With r²SCAN+U, we obtain for MgMn₂(BO₃)₂ (space group R3, no. 146) a N_V (300 K) of 5.4e+20 cm^-3, an energy offset ΔE to the next same-spin valence band of 0.00 eV and a depth of the opposite-spin valence-band top below the VBM of 0.30 eV. Calculations on Ba6Te2Se3S (space group C2/m) with r²SCAN+SOC yield an intrinsic conductivity per unit relaxation time (σ/τ) at T = 900 K of 7.1e-05 ×10¹⁸ per Ω m s.